| crystal | symmetry | functional | result |
|---|---|---|---|
| ZrSnTe | P4/nmm | DFT (PBEsol) | resistivity anisotropy ρ_max/ρ_min 7.72; ρel-ph (T = 300 K, lowest-resistivity direction) 21.72 μΩ cm; ρ(300 K) for 8 nm × 8 nm wire 64.1 μΩ cm |
| ScCuSn | P6_3mc | DFT (PBEsol) | resistivity anisotropy ρ_max/ρ_min 2.77; ρel-ph (T = 300 K, lowest-resistivity direction) 14.97 μΩ cm; ρ(300 K) for 8 nm × 8 nm wire 50.5 μΩ cm |
| Au5Sn | R32 | DFT (PBEsol) | resistivity anisotropy ρ_max/ρ_min 1.23; ρel-ph (T = 300 K, lowest-resistivity direction) 12.18 μΩ cm; ρ(300 K) for 8 nm × 8 nm wire 23.7 μΩ cm; electron mean free time in the Drude model at 300 K 9.2 fs; Drude plasma frequency ωp from PBEsol 6.39 eV; resistivity due to phonon scattering at 77 K, calculated with Ziman's formula 2.98 μΩ cm |